First-principles data

When BaLa$_{2}$VN$_{4}$ (Cmcm, #63) is calculated with r2SCAN, the site-averaged V spin moment (incl. induced contributions) is 0.41 Bohr magnetons.
We ran r2SCAN+U on AgNiF$_{6}$ (P2$_{1}$/c, #14) and found that its site-averaged Ag spin moment (incl. induced contributions) is 1.9 Bohr magnetons and its site-averaged Ni spin moment (incl. induced contributions) is 1.1 Bohr magnetons.
We ran r2SCAN+U on LaTiF$_{6}$ (Immm, #71) and found that its site-averaged Ti spin moment (incl. induced contributions) is 1 Bohr magnetons.
We ran r2SCAN on Ag$_{3}$RhBr$_{2}$F$_{6}$ (C2/m, #12) and found that its site-averaged Rh spin moment (incl. induced contributions) is 1.55 Bohr magnetons.
We ran r2SCAN+U on Mn2SnF6 (C2/m) and found that its site-averaged Mn spin moment (incl. induced contributions) is 5 Bohr magnetons.
We ran r2SCAN+U on CoMnAsO6 (C2/c) and found that its site-averaged Co spin moment (incl. induced contributions) is 4 Bohr magnetons and its site-averaged Mn spin moment (incl. induced contributions) is 3 Bohr magnetons.
We ran r2SCAN on C$_{2}$H$_{8}$Cl$_{3}$MnN (P2$_{1}$/c, #14) and found that its site-averaged Mn spin moment (incl. induced contributions) is 4.98 Bohr magnetons.
We ran r2SCAN+U on MgNiGe$_{2}$O$_{6}$ (C2/c, #15) and found that its site-averaged Ni spin moment (incl. induced contributions) is 2 Bohr magnetons.
When BaMnV$_{2}$O$_{8}$ (C2/m, #12) is calculated with r2SCAN+U, the site-averaged Mn spin moment (incl. induced contributions) is 3 Bohr magnetons.
When YMgCrS4 (Imma) is calculated with r2SCAN, the site-averaged Cr spin moment (incl. induced contributions) is 3 Bohr magnetons.
We ran r2SCAN on BaMnO$_{2}$Br (Cmcm, #63) and found that its site-averaged Mn spin moment (incl. induced contributions) is 3.95 Bohr magnetons.
When Rb$_{3}$GdAs$_{2}$S$_{8}$ (C2/c, #15) is calculated with r2SCAN+rVV10, the site-averaged Gd spin moment (incl. induced contributions) is 7 Bohr magnetons.
When Sr$_{3}$Cu$_{2}$O$_{5}$ (Immm, #71) is calculated with r2SCAN, the site-averaged Cu spin moment (incl. induced contributions) is 0.58 Bohr magnetons.
When InCrS$_{3}$ (Cmc2$_{1}$, #36) is calculated with r2SCAN+rVV10, the site-averaged Cr spin moment (incl. induced contributions) is 3 Bohr magnetons.
When AgRe$_{2}$O$_{8}$ (P$\bar{1}$, #2) is calculated with r2SCAN+rVV10, the site-averaged Ag spin moment (incl. induced contributions) is 1 Bohr magnetons.
When Sr$_{3}$GdSb$_{3}$ (Cc, #9) is calculated with r2SCAN+rVV10, the site-averaged Gd spin moment (incl. induced contributions) is 7 Bohr magnetons.
We ran r2SCAN on VCrP$_{2}$ (P$\bar{3}$m1, #164) and found that its site-averaged V spin moment (incl. induced contributions) is 1.16 Bohr magnetons and its site-averaged Cr spin moment (incl. induced contributions) is 2.46 Bohr magnetons.
When CoMoPoO$_{6}$ (P2$_{1}$2$_{1}$2, #18) is calculated with r2SCAN+U+rVV10, the site-averaged Co spin moment (incl. induced contributions) is 3 Bohr magnetons.
When Zr5CoSb3 (P63/mcm) is calculated with r2SCAN (remark: With all its spins parallel, the crystal lies 7.2 meV per spin above this order in r2SCAN, which is far less than in the model. So its spins don't follow the model, and none of these values can be relied on), the site-averaged Co spin moment (incl. induced contributions) is 1.27 Bohr magnetons.
We ran r2SCAN on ScMnNiP$_{2}$ (I$\bar{4}$m2, #119) (remark: With all its spins parallel, the crystal lies 7.8 meV per spin above this order in r2SCAN, which is far less than in the model. So its spins don't follow the model, and none of these values can be relied on) and found that its site-averaged Mn spin moment (incl. induced contributions) is 3.04 Bohr magnetons.
When Sr2ZnReO6 (I4/m) is calculated with r2SCAN, the site-averaged Re spin moment (incl. induced contributions) is 0.99 Bohr magnetons.
We ran r2SCAN on SrNi$_{2}$Sn$_{2}$O$_{7}$ (I4/mmm, #139) and found that its site-averaged Ni spin moment (incl. induced contributions) is 1.9 Bohr magnetons.
We ran r2SCAN on NaAg2OsBr8 (P2/m) and found that its site-averaged Os spin moment (incl. induced contributions) is 2.52 Bohr magnetons.
When Nb8Fe2PdSb4 (I-42m) is calculated with r2SCAN (remark: With all its spins parallel, the crystal lies 13 meV per spin above this order in r2SCAN, which is far less than in the model. So its spins don't follow the model, and none of these values can be relied on), the site-averaged Fe spin moment (incl. induced contributions) is 2.79 Bohr magnetons.